DFT results

r2SCAN run on intermetallic W2Co3Al [Cmmm], -1.2% equibiaxial strain in (001) finished: lowest optical phonon at the zone centre (negative if imaginary) = 63.73 cm⁻¹
r2SCAN run on hafnium tantalum gallium carbide HfTaGaC [P-3m1] finished: density = 12.11 g/cm³, energy above competing phases = 43 meV/atom, cohesive energy = 6.90 eV/atom, states at Fermi level = 0.30 per eV per atom
r2SCAN run on intermetallic Ba2Mg3ZnSn4 [P-4m2] finished: nearest neighbours (Mg–Sn) = 2.81 Å, nearest neighbours (Zn–Sn) = 2.88 Å, nearest neighbours (Ba–Sn) = 3.70 Å
r2SCAN run on intermetallic Zr2Zn [I4/mcm] (remark: metallic, and in good metals electrons carry most of the heat) finished: bulk over shear modulus = 3.39, longitudinal sound speed = 4.62 km/s, transverse sound speed = 2.13 km/s, mean sound speed = 2.39 km/s, Debye temperature = 263 K, minimum lattice thermal conductivity = 0.67 W/(m K)